Calculated properties

[rev-vdW-DF2] hexagonal BN, -4.5% equibiaxial strain in (0001), other strain components zero: mean distance to the nearest neighbour = 1.385 Å, shortest distance from B to its first shell of neighbours = 1.385 Å, longest distance from B to its first shell of neighbours = 1.385 Å